DFT results

1. LuIn4GaN6 (C2/m): DFT-PBEsol (remark: doubtful: the gap is so narrow that the bands may be crossed or inverted) calculated E_gap 0.12 eV
2. RbAgSe3 (C2/c): DFT-HSE06 calculated smallest direct band-gap energy Eg,dir 1.68 eV, calculated energy gap including spin-orbit interaction 1.14 eV
3. h-BN (P63/mmc), N_B: DFT-HSE06 (remark: further charges may be stable) luminescence band width at 300 K for capture of an electron by the defect with charge +1 0.68 eV
4. Y2RuZn16 (R3m): DFT-r2SCAN Y 4d orbital occupancy per atom 2.9, DOS-weighted average of E − EF over occupied Y 4d states -2.13 eV, Ru 4d orbital occupancy per atom 8.0, DOS-weighted average of E − EF over occupied Ru 4d states -1.78 eV, Zn 3d orbital occupancy per atom 10, DOS-weighted average of E − EF over occupied Zn 3d states -7.69 eV